{"compound": "monoclinic Sr6Au3Zn", "space_group": "P21/m, No. 11", "method": "DFT (r2SCAN)", "states at Fermi level with spin-orbit coupling [per eV per atom]": 0.67}